Computed values

compound; symmetry; case; functional; remark; substitution energy [eV]
Sc2Ir; Fd-3m; W substituting for Sc (6-fold site), 1 in 16; TM; -; 0.85
stannite-type copper cadmium tin sulfide; -; Fe substituting for Cu, site fraction 1/8; MS-PBEl; doubtful: it includes the strain energy of another functional's geometry; 0.22